Simulation summary

compound & space group & case & method & remark & result \\
\hline
Mo$_{10}$Ag$_6$O$_{33}$ & P-1, no. 2 & H$_{\mathrm{i}}$ & r²SCAN with HSE06 band edges & further charges may be stable & no. of unpaired e⁻ (charge +1) 0.00; no. of unpaired e⁻ (charge 0) 1 \\
Sn$_2$Al$_2$Ca$_2$O$_9$ & Pbcn, no. 60 & Al$_{\mathrm{Sn}}$ & r²SCAN with HSE06 band edges & - & no. of unpaired e⁻ (charge +2) 1; no. of unpaired e⁻ (charge +1) 0.00; no. of unpaired e⁻ (charge 0) 1; no. of unpaired e⁻ (charge -1) 0.00 \\
bridgmanite (MgSiO3) & Pnma & Si vacancy & r²SCAN with HSE06 band edges & - & no. of unpaired e⁻ (charge -3) 1; no. of unpaired e⁻ (charge -4) 0.00 \\
CaAl2Si2-type Mg$_2$BaAs$_2$ & P-3m1, no. 164 & Li$_{\mathrm{Mg}}$ & r²SCAN+rVV10 with HSE06 band edges & further charges may be stable & no. of unpaired e⁻ (charge 0) 1; no. of unpaired e⁻ (charge -1) 0.00 \\
bixbyite dysprosium oxide & - & W$_{\mathrm{i}}$ & r²SCAN with HSE06 band edges & further charges may be stable & no. of unpaired e⁻ (charge +6) 0.00; no. of unpaired e⁻ (charge +5) 1; no. of unpaired e⁻ (charge +4) 2; no. of unpaired e⁻ (charge +3) 3; no. of unpaired e⁻ (charge +2) 2; no. of unpaired e⁻ (charge +1) 1 \\
La3YO6 & R-3 & interstitial Y & r²SCAN with HSE06 band edges & further charges may be stable & no. of unpaired e⁻ (charge +3) 0.00; no. of unpaired e⁻ (charge +2) 1; no. of unpaired e⁻ (charge +1) 2 \\
InScCu$_2$O$_4$ & P-3m1, no. 164 & Va$_{\mathrm{Cu}}$ & r²SCAN with HSE06 band edges & - & no. of unpaired e⁻ (charge 0) 1; no. of unpaired e⁻ (charge -1) 0.00 \\
InCdAgS$_3$ & Cm, no. 8 & Sn$_{\mathrm{In}}$ & r²SCAN+rVV10 with HSE06 band edges & further charges may be stable & no. of unpaired e⁻ (charge +1) 0.00; no. of unpaired e⁻ (charge 0) 1 \\
double perovskite Cs2NaScF6 & - & scandium-on-sodium antisite defect & r²SCAN with HSE06 band edges & - & no. of unpaired e⁻ (charge +2) 0.00; no. of unpaired e⁻ (charge +1) 1; no. of unpaired e⁻ (charge 0) 2; no. of unpaired e⁻ (charge -1) 3 \\
Ga$_3$CuAs$_2$Se$_2$ & P-4m2, no. 115 & N$_{\mathrm{Se}}$ & r²SCAN with HSE06 band edges & - & no. of unpaired e⁻ (charge 0) 1; no. of unpaired e⁻ (charge -1) 0.00 \\
La3AgO6 & P2/m & Zr on La's site, site 2n at 0.39 0.5 0.23 & r²SCAN with HSE06 band edges & further charges may be stable & no. of unpaired e⁻ (charge +1) 0.00; no. of unpaired e⁻ (charge 0) 1 \\
Ti$_3$Ba$_4$O$_{10}$ & Fmm2, no. 42 & K$_{\mathrm{Ba}}$, site 8c at 0 0.2 0.0 & r²SCAN with HSE06 band edges & - & no. of unpaired e⁻ (charge +1) 0.00; no. of unpaired e⁻ (charge 0) 1; no. of unpaired e⁻ (charge -1) 0.00 \\